Computed values

Al4N3P in Pmm2 | HSE06 | cell volume V 98.76 Å³ | number of atoms in the cell 8
YHSSe in P2₁/m | LDA | volume of the conventional unit cell (8 atoms) 152.3 Å³
CsMgBr3 in P63/mmc | PBE | unit cell volume 345.4 Å³ | number of atoms in the cell 10 | volume per atom 34.54 Å³
BaPbGe in Pnma | r2SCAN | cell volume V 829.0 Å³ | number of formula units Z 8
MgScAgNi in F4̄3m | PET-OMat-S (machine-learned potential) | conventional cell volume 274.2 Å³ | number of formula units Z 4
BaCa3Pd in I4mm | r2SCAN+D3(BJ)-ATM | unit cell volume (10 atoms) 389.7 Å³
TlBi3Te2I6 in R-3m | r2SCAN+rVV10 | unit-cell volume (hexagonal axes) 1538 Å³ | number of formula units Z 3
Na2H2OSe in Pm | LDA | cell volume V (6 atoms) 87.11 Å³
AgAlTeS in Cc | r2SCAN+rVV10 | cell volume V 403.5 Å³ | number of formula units Z 4
KNaLiP in R3m | LDA | conventional cell volume (hexagonal axes, 12 atoms) 293.3 Å³
CdAl₂O₄ (cadmium aluminate) in P2₁/m | PBEsol | unit-cell volume 143.5 Å³ | number of formula units Z 2
In2SnTe4 in I-4 | r2SCAN+rVV10 | conventional cell volume 494.3 Å³ | number of formula units Z 2
Ga₄AlAs₃N₂ in C2 | PBEsol | cell volume V (Z = 2) 341.8 Å³
AlGaAs2 in Pm | LDA | cell volume V (16 atoms) 356.2 Å³
CoNi₁₂Rh₃ in P4/mmm | r2SCAN | unit cell volume (Z = 1) 181.1 Å³ | volume per atom 11.32 Å³
LaPd₂Ga₃ in P6/mmm | PET-OMat-S (machine-learned potential) | volume of the conventional unit cell (Z = 1) 113.0 Å³
Rb₃Ca₂F₇ in I4/mmm | r2SCAN | cell volume V (Z = 2) 450.2 Å³
K₂GaScO₄ in P2/m | MACE-MPA-0 (machine-learned potential) | unit cell volume (8 atoms) 107.3 Å³ | volume per atom 13.42 Å³
Ra₂La₄CuPtO₁₀ in Cmmm | r2SCAN+U | unit cell volume (36 atoms) 569.2 Å³
SrAuSiH in P3m1 | r2SCAN | unit cell volume 72.96 Å³ | number of atoms in the cell 4
BaAu₂GeS₄ in C222₁ | r2SCAN | conventional cell volume 798.4 Å³ | number of atoms in the cell 32 | volume per atom 24.95 Å³
ScSn₃C₃N in Pm | SevenNet-0 (machine-learned potential) | volume of the conventional unit cell 127.0 Å³ | number of atoms in the cell 8
MgHgZn₂S₄ in R3m | LDA | cell volume (hexagonal axes) 504.4 Å³ | number of formula units Z 3
Rb₂MgH₄ in Pnma | r2SCAN | unit-cell volume (28 atoms) 572.9 Å³
Cd3Ag2Zn in Cmmm | MACE-MPA-0 (machine-learned potential) | volume of the conventional unit cell 461.3 Å³ | number of formula units Z 4
K2TlIn9Ga6O24 in C2/m | r2SCAN | cell volume 1046 Å³ | number of formula units Z 2
TiTaAgC in R3m | PBEsol | unit cell volume (hexagonal axes, 12 atoms) 170.1 Å³
KAlTe₂ in I4/mcm | HSE06 | volume of the conventional unit cell 525.5 Å³ | number of formula units Z 4
BaK₂S₂ in P3̄m1 | PET-OMAD-S+D3(BJ) (machine-learned potential) | cell volume V 150.9 Å³ | number of atoms in the cell 5
SrI₂ (strontium iodide) in Pnma | r2SCAN+rVV10 | volume of the unit cell (12 atoms) 550.3 Å³
Co2NiAl3 in P4/mmm | mBEEF | conventional cell volume (Z = 1) 67.81 Å³
KScZr₂O₆ in Amm2 | PBEsol | unit cell volume (Z = 2) 279.0 Å³ | volume per atom 13.95 Å³